First-principles data

compound; space group; system; method; remark; surface energy [J/m2]
Li4P2O8·4H2O; P21/c; (001) surface; r²SCAN+rVV10; -; 0.64
AlBe2CuS4(010) surface; Pmn21; -; DFT (r2SCAN); -; 0.52
In3Zr(100) surface; I4/mmm; 8.4 Å thick; DFT-PBEsol; -; 1.29
AgBi2O2(PO4); Pna21; (110) surface; r²SCAN+rVV10; -; 0.61
ordered Sn0.25Ge0.5Si0.25(116) surface; I-42d; -; r²SCAN+rVV10; -; 1.14
Pd2LaSi2(001) surface; I4/mmm; terminated by half a plane of La, with Si beneath; DFT (r2SCAN); -; 1.53
magnesium cyanamide(310) surface; I-42d; -; r²SCAN+rVV10; -; 0.77
Mo2Tc; I4/mmm; (110) surface; r²SCAN+rVV10; -; 3.24
Fe8Tc(119) surface; Fmmm; -; DFT (r2SCAN); -; 2.49
NiVSi(100) surface; Pnma; 5.9 Å thick; DFT-PBEsol; -; 3.04
Hf3Ge2; P4/mbm; (110) surface, ending in half a plane of Hf2Ge2 over Ge; DFT (r2SCAN); -; 2.10
PuNi3-type Ir3Y(10-11) surface; -; -; DFT (r2SCAN); -; 2.13
GdRbTe4(100) surface; P4/nbm; 13.5 Å thick; DFT-PBEsol; -; 0.41
SrBeGeO4; Cc; (001) surface; DFT (r2SCAN); may be polar; 1.34
Ga2BaSi4(001) surface; Fddd; -; DFT (r2SCAN); -; 0.70
FeCd4OSe4(100) surface; I-4; 9.1 Å thick; r²SCAN+rVV10; doubtful: it includes the strain energy of another functional's geometry; 0.74
chalcopyrite AgAlSe2; I-42d; (110) surface; DFT (r2SCAN); -; 0.42
CuBaN(100) surface; P42/mmc; -; r²SCAN+rVV10; -; 0.89
Cd3Pd5(100) surface; I4/mmm; -; r²SCAN+rVV10; -; 1.58
In3RuY2(10-10) surface; P63/mmc; 15.0 Å thick; DFT-PBEsol; -; 1.12
strontium orthogermanate(010) surface; Fddd; 7.8 Å thick; r²SCAN+D3(BJ)-ATM; -; 1.22
ordered ZnI0.5Br2.5(11-1) surface; C2; -; DFT (r2SCAN); -; 0.15
Fe2TiSi; Fm-3m; (111) surface, no spin; DFT (r2SCAN); may be polar; 3.51
Co2ThB2(103) surface; I4/mmm; spin polarisation off; DFT (r2SCAN); -; 2.18
Ti3AlTbCa3O12(100) surface; Ia-3; -; DFT (r2SCAN); may be polar; 1.26
Al6NiTi(010) surface; C2/m; 7.8 Å thick; DFT (r2SCAN); doubtful: it includes the strain energy of another functional's geometry; 1.47
MgZrPtPd; F-43m; (110) surface, 6.9 Å film; DFT-PBEsol; -; 1.48
Ga9Ni2K(21-31) surface; P6/mmm; spin polarisation off; DFT (r2SCAN); -; 0.76
Mg8Cd2SeS9; P3m1; (10-11) surface; DFT (r2SCAN); -; 0.66
pyroxene-type GaBiO3(101) surface; -; -; DFT (r2SCAN); -; 0.69
tellurium(010) surface; P212121; 12.7 Å thick; DFT (r2SCAN); -; 0.18
SnMnCo2(210) surface; F-43m; -; DFT (r2SCAN); -; 1.12